Q: What does r2SCAN give for LaCaB₅O₁₀ [#14]?
A: The magnitude of the La quadrupole coupling constant is 57.6 MHz and the highest nuclear quadrupole resonance frequency of lanthanum is 11.1 MHz.